Computed values

orthorhombic GaLaSrO4 (space group Cmcm, #63) by r2SCAN -> nearest neighbours (Ga–O) 1.92 Å, nearest neighbours (La–O) 2.37 Å, nearest neighbours (Sr–O) 2.44 Å
rhombohedral Mg2BaLi2Ge2 (space group R-3m, #166) by r2SCAN+rVV10 -> net magnetic moment 0.00 μB per atom
tetragonal TaGaSr2O6 (space group I4/m, #87), 300 K by r2SCAN -> isochoric heat capacity 2.71 MJ/(m³ K), cubic forces at classical thermal displacements percent of harmonic 13
scheelite-type BaMoO4 (space group I41/a) by r2SCAN -> lattice thermal conductivity in its best direction at 300 K by the Boltzmann equation in r2SCAN 2.75 W/(m K), rise in the lattice thermal conductivity in r2SCAN at 300 K with one isotope of each element 0.8 %
orthorhombic Ni2LaSbN (space group Cmcm, #63), (100) slab, film thickness 3.8 Å by MGGAC -> density of states within about 0.2 eV of the Fermi level 0.530 states/eV per atom
SmPd2Ge (space group Pnma) by r2SCAN -> plasma frequency 2.27 eV, rms Fermi velocity 3.17 ×10⁵ m/s, resistivity times mean free path 32.3 ×10⁻¹⁶ Ω m², lowest plasma frequency 1.74 eV, highest plasma frequency 2.56 eV, resistivity times mean free path along best axis 25.7 ×10⁻¹⁶ Ω m²
BaAu2Zn (space group Pnma) by r2SCAN -> states at Fermi level with spin-orbit coupling 0.45 per eV per atom
monoclinic Ra2N2H (space group C2/c, #15) by r2SCAN -> nearest neighbours (N–N) 1.29 Å, nearest neighbours (Ra–N) 2.61 Å, nearest neighbours (Ra–H) 3.08 Å